Calculated properties

* Hf2ZrNi2Pt2As4 (space group Pm, monoclinic): DFT-HSE06 calculated E_g (with SOC) 0.00 eV
* Co2PtTe6 (space group P-31m, trigonal): DFT-HSE06 calculated E_g (with SOC) 0.00 eV
* BaCd3Zn8Te12 (space group P1, triclinic): HSEsol calculated E_g (with SOC) 1.40 eV, ρ 5.72 g/cc, energy relative to competing phases 67 meV per atom
* PtAuBi2 (space group P-3m1, trigonal): r2SCAN+rVV10 calculated E_g (with SOC) 0.00 eV